DFT results

Task: estimate the GGA-PBEsol result for Zr$_{3}$SiO$_{8}$ (Amm2).
Answer: unit cell volume (24 atoms) 256.7 Å³

Task: estimate the r²SCAN result for CsLaHgTe$_{3}$ (Cmcm).
Answer: unit cell volume 972.5 Å³ and number of atoms in the cell 24

Task: estimate the r²SCAN result for Hf$_{2}$As (Pnma).
Answer: unit cell volume (Z = 4) 231.2 Å³

Task: estimate the rigid-ion Morse (force field) result for MgNiO$_{2}$ (R$\bar{3}$m).
Answer: unit cell volume (hexagonal axes, 12 atoms) 112.3 Å³

Task: estimate the vdW-DF-cx result for AlB2N3 (Cm).
Answer: unit cell volume 224.7 Å³ and number of atoms in the cell 24

Q: What does r2SCAN+rVV10 give for Mg$_{6}$Al$_{6}$As$_{8}$S$_{15}$ (P2/m)?
A: The unit cell volume is 1486 Å³ and the number of formula units Z is 2.

Q: What does GGA-PBE give for Cs4TlIBr4 (C2/m)?
A: The unit cell volume is 995.2 Å³ and the number of atoms in the cell is 20.

Task: estimate the r²SCAN result for TiWCSi (R3m).
Answer: unit cell volume (hexagonal axes, Z = 3) 156.8 Å³

Task: estimate the r2SCAN+rVV10 result for Na$_{4}$BaP$_{2}$ (R$\bar{3}$m).
Answer: unit cell volume (hexagonal axes, Z = 3) 524.6 Å³

Task: estimate the GGA-PBEsol result for platinum monogermanide (PtGe) (P2$_{1}$3).
Answer: unit cell volume 129.3 Å³ and number of atoms in the cell 8

Q: What does rSCAN give for BaTlO$_{6}$I (P312)?
A: The unit cell volume is 149.8 Å³ and the number of atoms in the cell is 9.

Task: estimate the r²SCAN result for Ca3Zn6Ga2N8 (P3m1).
Answer: unit cell volume 230.7 Å³, number of atoms in the cell 19 and volume per atom 12.14 Å³

Task: estimate the r²SCAN result for Rb2LiScF6 (Fm-3m).
Answer: unit cell volume 573.6 Å³ and number of atoms in the cell 40

Q: What does r²SCAN give for Na2Sr2Hg (P4/nmm)?
A: The unit cell volume is 384.9 Å³ and the number of atoms in the cell is 10.

Q: What does PET-OMAD-S+D3(BJ) (machine-learned potential) give for PbZn$_{5}$Se$_{3}$Te$_{3}$ (P3m1)?
A: The unit cell volume is 313.9 Å³ and the number of formula units Z is 1.

Task: estimate the GGA-PBEsol result for Ga$_{5}$AlP$_{5}$N (Cm).
Answer: unit cell volume 438.9 Å³ and number of atoms in the cell 24